Simulation summary

Gd3CuO6 (space group P-1, #2), temperature: 300 by r2SCAN+U => share of the heat-carrying phonons' scattering that is by four-phonon collisions at 300 K by the Boltzmann equation in r2SCAN+U 14.0 %, free path beyond which half of the heat is carried at 300 K by the Boltzmann equation in r2SCAN+U 20.5 nm
CuBe4CoO6 (space group R3m, #160) by r2SCAN+U => share of the heat-carrying phonons' scattering that is by four-phonon collisions at 300 K by the Boltzmann equation in r2SCAN+U 5.2 %